Simulation summary

compound	symmetry	system	theory	remark	midgap formation energy [eV]
BiRuSe	P2₁/c, #14	Bi vacancy (V_Bi), at the chemical potential limit most favorable to the defect	r2SCAN with HSE06 band edges	-	2.60
BaO₃Te	P2₁/m, #11	Te-site Sb (Sb_Te), at the chemical potential limit most favorable to the defect	r2SCAN with HSE06 band edges	further charges may be stable	1.12
AsBe₂P₃Si₂	C2, #5	P-site O (O_P), 2b lattice site, (x, y, z) = (0, 0.23, 0.5), growth limit where this defect forms most easily	r2SCAN with HSE06 band edges	-	3.04
Ge₂O₆Ti	C2/c, #15	O-site Cl (Cl_O), 8f site at (0.13, 0.52, 0.44), most favorable growth conditions for the defect	r2SCAN with HSE06 band edges	further charges may be stable	0.23
Y4Ga2O9	P21/c	Si on Ga's site, site 4e at 0.45 0.17 0.12, in the growth that favours it most	r2SCAN with HSE06 band edges	-	-1.04
BeSe₄Zn₃	I4̄2m, #121	Se self-interstitial (Seᵢ), at the chemical potential limit most favorable to the defect	r2SCAN with HSE06 band edges	-	2.53
delafossite CuO₂Y	R3̄m, #166	Y-site Mg (Mg_Y), at the chemical potential limit most favorable to the defect	r2SCAN with HSE06 band edges	further charges may be stable	0.15
Dion–Jacobson Ba₂CsO₁₀Ta₃	-	Ta self-interstitial (Taᵢ), at the chemical potential limit most favorable to the defect	r2SCAN with HSE06 band edges	further charges may be stable	-6.55
AlN	P4₂/mnm, #136	N vacancy (V_N), at the chemical potential limit most favorable to the defect	r2SCAN with HSE06 band edges	-	1.55
coesite (O₂Si)	C2/c, #15	O-site S (S_O), 8f site at (0.21, 0.46, 0.98), most favorable growth conditions for the defect	r2SCAN with HSE06 band edges	further charges may be stable	1.22
zinc-blende Ge₀.₅Si₀.₅	-	Ge-site C (C_Ge), at the chemical potential limit most favorable to the defect	r2SCAN with HSE06 band edges	-	2.56
cubic Dy₂O₃	-	Fe interstitial (Feᵢ), at the chemical potential limit most favorable to the defect	r2SCAN with HSE06 band edges	further charges may be stable	2.62
AlCuSe₄Zn₂	I4̄2m, #121	Se vacancy (V_Se), at the chemical potential limit most favorable to the defect	r2SCAN with HSE06 band edges	-	2.87
BiCs₅Mo₄O₁₆	C2/c, #15	Mo-on-Bi antisite defect (Mo_Bi), at the chemical potential limit most favorable to the defect	r2SCAN with HSE06 band edges	-	0.55
MoN₃Sr	P1, #1	N-site S (S_N), 1a position, fractional coordinates 0.55, 0.87, 0.65, equilibrated with the crystal's decomposition phases	r2SCAN with HSE06 band edges	further charges may be stable	1.97
C₁₄H₁₂Ag₂N₈S₂	Aea2, #41	S vacancy (V_S), assuming phase equilibrium with the bulk decomposition products	r2SCAN+rVV10 with HSE06 band edges	-	0.81
TeZn	-	Zn-site Ni (Ni_Zn), at the chemical potential limit most favorable to the defect	r2SCAN+rVV10 with HSE06 band edges	-	0.64
Cd₂SeTe₂Zn	Cmc2₁, #36	Cd-on-Zn antisite defect (Cd_Zn), at the chemical potential limit most favorable to the defect	r2SCAN+rVV10 with HSE06 band edges	-	-0.05
AlB₆O₁₈Sr₆Y	R3̄, #148	Sr-site La (La_Sr), at the chemical potential limit most favorable to the defect	r2SCAN with HSE06 band edges	further charges may be stable	-0.43
4H-CSi	-	C-site Te (Te_C), 2a (0, 0, 0.19), allowed μi giving the lowest defect ΔHf	r2SCAN with HSE06 band edges	-	6.51
AlO₃Y	Pnma, #62	Y-site Mg (Mg_Y), at the chemical potential limit most favorable to the defect	r2SCAN with HSE06 band edges	-	-0.21
N₈Si₆Sr	Imm2, #44	N-site P (P_N), 4c site (0.21, 0, 0.56), most favorable growth conditions for this defect	r2SCAN with HSE06 band edges	-	1.79
Ag₂CdSe₂SiTe₂	C2, #5	Cd-site In (In_Cd), at the chemical potential limit most favorable to the defect	r2SCAN+rVV10 with HSE06 band edges	further charges may be stable	0.36
Ca₃O₆W	R3̄, #148	O self-interstitial (Oᵢ), at the chemical potential limit most favorable to the defect	r2SCAN with HSE06 band edges	further charges may be stable	2.20